Simulation summary

crystal; space group; case; method; remark; result
monoclinic Hf1 O4 V1; P2/c, monoclinic; -; r2SCAN+U; -; volume 10.3 Å³/atom
orthorhombic Br7 Pu2 Rb2; Cmmm, orthorhombic; -; r2SCAN+U; -; calculated Eg^SOC 0.00 eV
monoclinic Hf5 N5 Sc1; C2/m, monoclinic; -; DFT-r2SCAN; -; "volume-normalized absorption cross section of a small nanosphere in water (400–700 nm) 24 μm²/μm³; volume-normalized absorption cross section of a small nanosphere in water (700–1350 nm) 5.2 μm²/μm³"
tetragonal Ca3 Se4 Sn1; P4/mmm, tetragonal; -; r2SCAN and r2SCAN+rVV10; -; highest polar LO phonon frequency 252 cm^-1
rhombohedral Al1 B2 Ba1 Ga1 O7; R3, rhombohedral; -; HSE06+BSE; -; "binding energy of the lowest Q = 0 exciton 1.372 eV; energy of the lowest optically active exciton 4.776 eV; absorption edge at α = 10 μm⁻¹ 4.657 eV; reflectivity at 589 nm 6.290 %; real refractive index (589 nm) 1.669"
monoclinic Bi2 O7 Y2; P2_1, monoclinic; -; DFT-r2SCAN; -; magnetization M 0.00 μB/atom
tetragonal Cu3 Se2; P-42_1m, tetragonal; -; DFT-r2SCAN; -; magnetization M 0.11 μB/atom
monoclinic Cr1 Mo1 O6 Ta1; C2/c, monoclinic; -; r2SCAN+U; -; B0 228 GPa
beta-Ni2As2O7; C2/m; -; r2SCAN+U; -; "Neel temperature 29 K; T_ord (mean field) 52 K; asymptotic Curie temperature -52 K; bandwidth of the spin-wave dispersion 14 meV; fastest spin-wave speed 6.1 km/s; minimum magnon velocity v_min 2.9 km/s"
hexagonal Al1 La3 Mg1 S7; P6_3, hexagonal; scandium incorporated on the magnesium sublattice (ScMg); r2SCAN with HSE06 band edges; -; "(+1/0) donor level above the valence band 2.67 eV; (+1/0) donor level below the conduction band 0.70 eV"
Pd2CuSn4; R-3m; -1.6% biaxial strain in the (10-10) plane; DFT-PBEsol; without LO-TO splitting; top zone-centre optical mode 238 cm^-1
amorphous Ge0.28As0.27Te0.2Se0.25; -; -; r2SCAN with HSE06's shift; a learned potential made the glass; optical constant n at 1550 nm 3.593
cubic Cd3 Pb1 Te4; Pm-3m, cubic; -; DFT-r2SCAN; -; DOS within ~0.2 eV of EF 0.221 states/eV per atom
tetragonal Ag3 Bi8 Sr4; P-4m2, tetragonal; -; r2SCAN+rVV10; -; "real permittivity ε′ at 633 nm -7.1; imaginary part of the dielectric function at 633 nm 5.0"
GaAs; P42/mnm; +3.6% biaxial strain in the (001) plane, other dimensions held; DFT-r2SCAN; -; lowest zone-center optical phonon frequency (negative if imaginary) 39.55 cm^-1
Ni3Ge0.25Sn0.75; Pm-3m; random alloy; DFT-r2SCAN; -; "ΔH_mix 10.6 meV atom⁻¹; enthalpic interaction parameter 0.226 eV per shared site; calculated density 9.66 g/cm³; departure of the cell volume from Vegard's law (positive if larger) 0.2 %"